r²SCAN+U run on BaYCuCoO5 (space group P4/nmm) finished: m_n* parallel to the (001) plane = 0.66 mₑ
r²SCAN+rVV10 run on TlGaOS (space group Pca2₁) finished: a-axis electron effective mass = 0.30 mₑ, electron m* (∥ c) = 0.49 mₑ, electron m* (∥ b) = 11 mₑ
r2SCAN run on Ba2Si2O5(OH)2·H2O (space group Fdd2) finished: electron m* (∥ b) = 0.47 mₑ, electron m* (∥ c) = 0.47 mₑ, a-axis electron effective mass = 0.48 mₑ
r2SCAN run on ZnTaO₃ (space group P1̄) finished: effective electron mass along a direction 6° from [010] = 0.31 mₑ, m_e* at 9° from a = 0.42 mₑ, out-of-plane (⊥ ab) electron effective mass m* = 36 mₑ